Computed values

compound  space group  system  theory  remark  most negative thermodynamically stable charge state [e]
alpha-alumina  R-3c  complex of Ge replacing Al and Mg replacing Al  HSE06 hybrid DFT  some electrons of Ge_Al–Mg_Al(-4) may be the host's own; shallow levels aren't counted  -4
beta-gallium oxide  -  complex of the Ga vacancy and the O vacancy  HSE06 hybrid DFT  v_Ga–v_O can rearrange into a lower defect; shallow levels aren't counted  -1